Computed values

Formula	Symmetry	Functional	Elastic modulus c$_{44}$ [GPa]	Elastic modulus c$_{55}$ [GPa]	Elastic modulus c$_{66}$ [GPa]	Elastic modulus c$_{14}$ [GPa]	Elastic modulus c$_{15}$ [GPa]	Elastic modulus c$_{16}$ [GPa]
PZT 75/25 (Pb$_{4}$Zr$_{3}$TiO$_{12}$)	P1	r2SCAN	34.0	37.6	39.9	25.7	9.8	-8.7